Simulation summary

Within Boltzmann equation in the hybrid HSE06, triclinic Cs₂I₄O₁₁ [P1] (temperature: 300) is found to have an average phonon broadening relative to mode frequency at 300 K from the BTE with the HSE06 hybrid functional of 8.91 %.
Within Boltzmann equation in the hybrid HSE06, rhombohedral barium hexafluoroplumbate [R-3] (temperature: 300) is found to have an average phonon broadening relative to mode frequency at 300 K from the BTE with the HSE06 hybrid functional of 10.26 %.